DFT results

Within MACE-MPA-0 (machine-learned potential), Sr2P2O5 [Immm] (remark: doubtful: it relaxed to a cell whose proportions differ from the given one's by over 8%) is found to have a cell volume V of 353.7 Å³ and a number of formula units Z of 2.
Bi4Ge3O12 [#220] was studied in HSE06 hybrid DFT, where its cell volume V (Z = 4) equals 1193 Å³ and its volume per atom equals 15.70 Å³.
CsLiO [#139] was studied in r2SCAN meta-GGA, where its cell volume V equals 580.8 Å³ and its number of formula units Z equals 8.
Within HSE06 hybrid DFT, CdZn2SeTe2 [P3m1] is found to have a cell volume V (6 atoms) of 174.0 Å³.
Within GGA-PBEsol, ordered SrZr0.5Hf0.5O3 [#38] is found to have a cell volume V of 279.4 Å³, a number of atoms in the cell of 20 and a volume per atom of 13.97 Å³.
Within SOGGA, NbIr2Al [#225] is found to have a cell volume V (Z = 4) of 238.8 Å³.
Within HSE06 hybrid DFT, IrGe [P213] is found to have a cell volume V of 114.6 Å³, a number of formula units Z of 4 and a volume per atom of 14.33 Å³.
Within SCAN+rVV10, CaCuAs [#187] is found to have a cell volume V (Z = 1) of 59.59 Å³.
TaVC [#156] was studied in GGA-PBE, where its cell volume V equals 37.68 Å³ and its number of atoms in the cell equals 3.
Within r2SCAN meta-GGA, ScPdSi [#62] is found to have a cell volume V (Z = 4) of 198.4 Å³.
MnF2 [P21/c] was studied in r2SCAN+U, where its cell volume V (Z = 4) equals 146.9 Å³ and its volume per atom equals 12.24 Å³.
Within r2SCAN meta-GGA, Ba2BC2N2(CN) [Cm] is found to have a cell volume V (18 atoms) of 357.7 Å³.
Within GGA-PBEsol, Sr2ZrAu3Sb4 [#115] is found to have a cell volume V of 254.5 Å³ and a number of atoms in the cell of 10.
Fe13Ti7O30 [#1] was studied in r2SCAN+U, where its cell volume V equals 524.0 Å³ and its number of formula units Z equals 1.
MgCoRh2 [Fm-3m] was studied in r2SCAN meta-GGA, where its cell volume V equals 220.3 Å³ and its number of atoms in the cell equals 16.
Within r2SCAN+rVV10, ordered GeSe0.8S0.2 [#63] is found to have a cell volume V of 1034 Å³ and a number of atoms in the cell of 40.
Ta5AlGe2 [I4/mcm] was studied in r2SCAN meta-GGA, where its cell volume V equals 534.1 Å³ and its number of atoms in the cell equals 32.
Within r2SCAN meta-GGA, La3Ni2Cu4 [#12] is found to have a cell volume V (Z = 2) of 361.3 Å³.
SnBi4S7 [#164] was studied in SCAN+rVV10, where its cell volume V equals 309.5 Å³ and its number of atoms in the cell equals 12.
Within rMS-RPBEl, BaZnPbGa2 [#44] is found to have a cell volume V of 255.3 Å³ and a number of atoms in the cell of 10.
Within r2SCAN meta-GGA, TaVPt8 [#65] is found to have a cell volume V of 304.7 Å³ and a number of formula units Z of 2.
La2PdCoSi4 [Amm2] was studied in GGA-PBEsol, where its cell volume V equals 293.7 Å³ and its number of atoms in the cell equals 16.
Within DFT-LDA, rock-salt BN is found to have a cell volume V of 41.38 Å³ and a number of formula units Z of 4.
Within r2SCAN+rVV10, K2OsCl4F2 [I4/mmm] is found to have a cell volume V (Z = 2) of 404.3 Å³.